Calculated properties

| compound | symmetry | functional | remark | E_form [eV/atom] |
|---|---|---|---|---|
| Sc2S2Te | I4/mmm | r2SCAN-L | - | -1.5 |
| YScIn2N4 | P21/m | HSE06 | - | -0.8 |
| ordered LiSn0.5Ge0.5Se0.5S1.5 | Cm | HSE06 | - | -0.8 |
| K2PdPtBr6 | Fm-3m | r2SCAN+rVV10 | - | -1.0 |
| Pt2Mo-type VNi2 | Immm | PET-OMat-S (machine-learned potential) | - | -0.2 |
| In2Au3P5 | R3m | MACE-MPA-0 (machine-learned potential) | - | 0.1 |
| TiSi4C5 | P3m1 | r2SCAN | - | -0.3 |
| Zr3S | P6322 | SevenNet-0 (machine-learned potential) | doubtful: it relaxed to a cell whose proportions differ from the given one's by over 8% | -0.7 |
| LaYSe2 | P4/mmm | r2SCAN+rVV10 | - | -2.1 |
| NiV2Se4S2 | C2/m | r2SCAN+rVV10 | - | -0.7 |
| CaMg3Cu | Cmmm | r2SCAN | - | -0.1 |
| KMnO2 | P21/m | r2SCAN+U | - | -2.0 |
| Ti2Nb2GaC3 | P63/mmc | PET-OMat-S (machine-learned potential) | - | -0.7 |
| KCmO2 | R-3m | r2SCAN | - | -2.8 |
| Rb2LaThO3N | Pbcm | r2SCAN+rVV10 | - | -2.5 |
| WNi3 | Pm-3n | LDA | doubtful: it includes the strain energy of another functional's geometry | -0.1 |
| YGaP2 | P-4m2 | PET-MAD-S 1.6 (machine-learned potential) | - | -0.7 |
| NH4Te2·NH3 | P1 | r2SCAN+rVV10 | - | -0.3 |
| CsKV2N4 | F-43m | r2SCAN | doubtful: two programs disagree under PBEsol | -1.0 |
| Na2PbThSe4 | P2/m | r2SCAN+rVV10 | - | -1.5 |
| Ac3ThBi4 | Cmmm | r2SCAN | - | -1.2 |
| Ba4AuI2Cl | P2/m | r2SCAN+rVV10 | - | -1.5 |
| weberite Ca2Sb2O7 | - | r2SCAN | - | -2.4 |
| Ti6PtAl | Pm-3 | PBEsol | - | -0.5 |